DFT results

DFT-r2SCAN gives BaCu₅Ga₂ in Immm a ħω_p (intraband, unscreened) of 5.10 eV, a minimum unscreened plasma energy over polarizations of 3.97 eV, a lowest plasmon energy ħω_pl of 11.62 eV, a plasmonic quality factor −ε1/ε2 at 633 nm of 1.6, an absorptance averaged over the solar spectrum in the opaque limit of 28 % and a visible light transmittance of a 10 nm film of 38 %.
DFT-r2SCAN gives SrLa₂MgRu in P4/mmm a ħω_p (intraband, unscreened) of 2.88 eV, a lowest plasmon energy ħω_pl of 10.41 eV, a plasmonic quality factor −ε1/ε2 at 633 nm of 0.30, an absorptance averaged over the solar spectrum in the opaque limit of 41 %, a visible light transmittance of a 10 nm film of 35 % and a hyperbolic window width of 0.00 eV.